Simulation summary

Sr₇CaCo₂Fe₆O₂₄ (space group Amm2)
functional: DFT-HSE06
theoretical Eg (one spin channel): 1.24 eV

CsAg₂P₆O₁₈ (space group C2/m)
functional: DFT-HSE06
theoretical Eg (one spin channel): 2.15 eV

Cu2MgMnS4 (space group I-42m)
functional: DFT-HSE06
theoretical Eg (one spin channel): 3.86 eV

Sr3CrTa2O9 (space group P-3m1)
functional: DFT-HSE06
theoretical Eg (one spin channel): 4.32 eV

Cs₄RbCd₃F₁₂ (space group Im3̄m)
functional: DFT-HSE06
theoretical Eg (one spin channel): 6.56 eV

InCr4S8 (space group F-43m)
functional: DFT-HSE06
theoretical Eg (one spin channel): 1.93 eV

CuZn2MnSe4 (space group I-42m)
functional: DFT-HSE06
theoretical Eg (one spin channel): 3.10 eV